La6Mg5Bi in Cmmm, #65
functional: r²SCAN
permittivity at 633 nm (ε1): -6.7
permittivity at 633 nm (ε2): 20

SrGe2O5 in Pnma, #62
functional: r²SCAN
calculated band gap: 3.41 eV

PuSn2(001) slab in I41/amd, #141, terminated by Sn over Pu
functional: r²SCAN
tensile surface stress averaged over directions: 0.1 N/m

BaPtWO6 in P312, #149
functional: r²SCAN
calculated least direct gap with spin-orbit coupling: 1.87 eV

Mo2SiP in P21/c, #14, (2,2) superlattice
functional: r²SCAN
formation energy: -0.42 eV per atom

Gd3Sn7 in Cmmm, #65
functional: r²SCAN
resistivity times mean free path along worst axis: 46.6 ×10⁻¹⁶ Ω m²

La4Ge3 in I-43d, #220
functional: r²SCAN
electrons per atom (filled shells, Ge 4p): 3.0
band centre from the Fermi level (filled shells, Ge 4p): -1.45 eV

GaVO4 in P2/c, #13
functional: the RPA on the volume (on r2SCAN's orbitals)
volume by the RPA: 9.75 Å³ per atom

LaScNi2 in R-3m, #166
functional: r²SCAN
width of hyperbolic range: 0.00 eV
mean interband ε2 from 800 to 2500 nm: 31

Cm ScAl3N4(010) [wurtzite (11-20)]/P-3m1 Tm2O2S(0001) interface
functional: r2SCAN+rVV10 with HSE06 band edges
remark: 4f levels left out
valence offset (film less substrate): -0.17 eV
conduction offset (film less substrate): 0.74 eV

KYI4 in C2/m
functional: r2SCAN+rVV10
mean electron effective mass: 0.83 electron masses

LiAlS2 in I-42d, #122
functional: r²SCAN
net magnetic moment: 0.00 μB per atom

U2CoC2H in Immm
functional: r²SCAN
formation energy: -0.29 eV per atom

Pt12In3Ga in P4/mmm, #123
functional: r²SCAN
resistivity times mean free path along worst axis: 15.2 ×10⁻¹⁶ Ω m²

Bi4V2O11 in C2
functional: HSE
calculated least direct gap: 2.74 eV
calculated band gap with spin-orbit coupling: 2.73 eV
calculated least direct gap with spin-orbit coupling: 2.78 eV

C14H11ClN2O in P-1, #2
functional: r2SCAN+rVV10 shifted to the HSE06 gap
onset of direct absorption at 1 per μm: 4.04 eV
calculated onset above band gap: 0.02 eV
onset of direct absorption at 10 per μm: 4.06 eV
direct absorption at 589 nm: 0.00 per μm
efficiency of an ideal solar cell 0.5 μm thick by direct absorption: 0.0 %

Cu2InGaS4 in I-4, #82, magnesium substituting for copper (Mg_{Cu}), 2c site (0, 0.5, 0.25)
functional: HSE
transition level above valence band (+1/0): 1.65 eV
transition level below conduction band (+1/0): 0.02 eV

BaGaBO3F2 in P63/m, #176
functional: r²SCAN
lowest optical phonon at the zone centre (negative if imaginary): 75.85 cm⁻¹
mean lattice thermal conductivity at 300 K: 2.350 W/(m K)
lattice thermal conductivity across the c axis at 300 K: 2.361 W/(m K)
lattice thermal conductivity along the c axis at 300 K: 2.328 W/(m K)
mean lattice thermal conductivity at 300 K with a single isotope of each element: 2.370 W/(m K)

CdCl2-type NiI2, temp. 300 K
functional: r2SCAN+U+rVV10
frequency below which heat is carried (50%): 56 cm-1
frequency below which heat is carried (90%): 94 cm-1

CsLiTeCl6 in P312, #149
functional: DFT-LDA
calculated smallest direct gap: 3.084 eV

Nb3Si5C8 in P3m1, #156, P = 3 GPa
functional: HSE
calculated band gap: 0.00 eV

LiAg3O2 in Ibam, #72
functional: HSE
calculated least direct gap: 1.84 eV
calculated band gap with spin-orbit coupling: 1.83 eV

Ba3Sc2V2P2O5 in I4/mmm, #139, double counting: following, bands: r2scan, kelvin: 600
functional: r2SCAN+DMFT at 600 K
magnetic ions' share of the states at the poorer edge of the gap by DMFT, taken as 0 if there is no gap or a wide band sets it: 0.00 %

ZnO–In2O3–MgO–Ga2O3 glass (69.1 mol% ZnO, 17.6 mol% In2O3, 9.7 mol% MgO, 3.6 mol% Ga2O3)
functional: r2SCAN+rVV10
remark: a learned potential made the glass
density: 5.862 g/cm³
Young's modulus: 104.028 GPa
mean coordination of the cations: 4.646
mean bond length: 2.042 Å
formation energy: -1.740 eV/atom